formula	space group	method	sunlight absorbed by an opaque piece [%]	daylight through a 10 nm film [%]	width of hyperbolic range [eV]	mean interband ε2 from 800 to 2500 nm
Cu2BeGeSe4	I-42m, #121	r2SCAN	72	60	0.00	4.1
AgPSe	Pnma	r2SCAN	69	47	0.33	1.7
CaWB4	Pbam, #55	r2SCAN	55	26	0.00	17
Cs2Sc2Sb2S	I4/mmm, #139	r2SCAN+rVV10	68	45	0.00	4.4